DFT results

Task: estimate the DFT-PBEsol result for ZnHgS₂ (P4/mmm, tetragonal).
Answer: unit cell volume (4 atoms) 73.42 Å³ and volume per atom 18.35 Å³

Q: What does SevenNet-l3i5 (machine-learned potential) give for HfNiC (P-62m, hexagonal)?
A: The unit cell volume (Z = 3) is 102.4 Å³ and the volume per atom is 11.38 Å³.

Task: estimate the PET-OMat-S (machine-learned potential) result for CaPb3 (Pm-3m).
Answer: volume of the unit cell 122.6 Å³, number of atoms in the cell 4 and volume per atom 30.65 Å³

Q: What does SevenNet-l3i5 (machine-learned potential) give for GaSbO₄ (P3₁21, trigonal)?
A: The unit cell volume (18 atoms) is 294.8 Å³ and the volume per atom is 16.38 Å³.

Task: estimate the DFT (r2SCAN) result for Mg2Pd5Hg5Te2 (Cmcm).
Answer: unit cell volume (Z = 8) 2246 Å³

Q: What does r2SCAN+rVV10 give for CaBeI₄ (Pnma, orthorhombic)?
A: The unit-cell volume is 889.7 Å³ and the number of atoms in the cell is 24.

Task: estimate the DFT (r2SCAN) result for Na2SnTeO6 (P6322).
Answer: unit-cell volume (Z = 2) 267.4 Å³ and volume per atom 13.37 Å³

Q: What does r2SCAN+rVV10 give for K₂NaLiNb₄O₈ (P3m1, trigonal)?
A: The unit cell volume is 180.3 Å³ and the number of atoms in the cell is 16.

Task: estimate the DFT (r2SCAN) result for Sc4Pd2ZnIn (R-3m).
Answer: unit-cell volume (hexagonal axes) 459.6 Å³ and number of formula units Z 3

Q: What does PET-OMat-S+D3(BJ) (machine-learned potential) give for TlGaSeTe (P3m1, trigonal)?
A: The unit cell volume (Z = 2) is 241.0 Å³.

Q: What does DFT (LDA) give for In₂PN (P-4m2, tetragonal)?
A: The cell volume (Z = 1) is 78.69 Å³ and the volume per atom is 19.67 Å³.

Q: What does PET-MAD-S 1.6+D3(BJ) (machine-learned potential) give for GaSeTe (P1, triclinic)?
A: The volume of the conventional unit cell (Z = 2) is 161.8 Å³.